{"compound": "BeCd3S4", "space_group": "I-42m, tetragonal", "system": "cadmium antisite on the sulfur site", "method": "r2SCAN with HSE06 band edges", "zero phonon line (hole capture at charge +1) [eV]": 1.82, "relaxation energy (hole capture at charge +1) [eV]": 0.56, "mean phonon energy (hole capture at charge +1) [meV]": 22, "lower bound on the Huang Rhys factor (hole capture at charge +1)": 25.6, "classical barrier to nonradiative capture (hole capture at charge +1) [eV]": 0.70, "emission peak if radiative (hole capture at charge +1) [eV]": 1.26}